| formula | symmetry | case | method | remark | magnetic moment per atom [μ_B/atom] | expt. |
|---|---|---|---|---|---|---|
| FeCr2Ti3(PO4)6 | P1 | - | r2SCAN+U | - | 0.33 | - |
| cubic Mn2NbV | Fm-3m | on the lattice of NbVMo2 | PBEsol+SOC | doubtful | 0.21 | - |
| RbNpO3 | Pm-3m | - | DFT-r2SCAN | - | 0.40 | - |
| rock-salt EuO | - | - | vdW-DF3-opt2 | - | 3.45 | saturation moment per atom 3.5 μB (NaCl type, 0 K) |
| tetragonal Be3Ca2F12O4SSr2 | P-4 | - | r2SCAN+rVV10 | - | 0.00 | - |
| orthorhombic KRb2Te3 | Pbam | - | r2SCAN+rVV10 | - | 0.00 | - |
| trigonal H6LiMnNa2 | P-3m1 | - | DFT-PBEsol | - | 0.20 | - |
| monoclinic Ag2Ba2CuF14Zn | C2/c | - | r2SCAN+U | - | 0.00 | - |